Computed values

1. HfIn2N2 (Pm, #6): r²SCAN+D3(BJ) DOS within ~0.4 eV of EF 0.216 states/eV per atom, Γ-point frequency of the computational cell's topmost phonon branch 659.8 cm⁻¹
2. Ta3WTi2C6 (P-1), neutral C vacancy (next to 3 Ta and 3 Ti), 24-atom cell: r2SCAN meta-GGA DOS within ~0.4 eV of EF 0.324 states/eV per atom